Computed values

Calculations on a random alloy of YMgAl0.238In0.762 (space group P-62m) with r²SCAN yield an average first-neighbour Y–Al interatomic distance of 3.19 Å, an average first-neighbour Y–In interatomic distance of 3.22 Å, an average first-neighbour Mg–Al interatomic distance of 2.89 Å and an average first-neighbour Mg–In interatomic distance of 2.93 Å. Calculations on a random alloy of LuNi0.75Rh0.25O3 (space group Pnma) with r2SCAN+U yield an average first-neighbour Ni–O interatomic distance of 1.99 Å and an average first-neighbour Rh–O interatomic distance of 1.99 Å. With r²SCAN, we obtain for a random alloy of Lu0.5Bi0.5VO4 (space group I41/amd) an average first-neighbour Lu–O interatomic distance of 2.35 Å and an average first-neighbour Bi–O interatomic distance of 2.43 Å. With r²SCAN, we obtain for a random alloy of BiV0.75As0.25O4 (space group I41/a) an average first-neighbour V–O interatomic distance of 1.72 Å and an average first-neighbour As–O interatomic distance of 1.70 Å. With r²SCAN, we obtain for a random alloy of Gd2Si0.875Ge0.125O5 (space group P21/c) an average first-neighbour Si–O interatomic distance of 1.63 Å and an average first-neighbour Ge–O interatomic distance of 1.74 Å. With r2SCAN+rVV10, we obtain for a random alloy of Cd0.938Ag0.062S (space group P63mc) an average first-neighbour Cd–S interatomic distance of 2.53 Å and an average first-neighbour Ag–S interatomic distance of 2.50 Å. With r2SCAN+rVV10, we obtain for a random alloy of Cd0.375Zn0.625S (space group P63mc) an average first-neighbour Cd–S interatomic distance of 2.51 Å and an average first-neighbour Zn–S interatomic distance of 2.34 Å. With r2SCAN+rVV10, we obtain for a random alloy of Pb0.244Sr0.756Se (space group Fm-3m) an average first-neighbour Pb–Se interatomic distance of 3.11 Å and an average first-neighbour Sr–Se interatomic distance of 3.11 Å.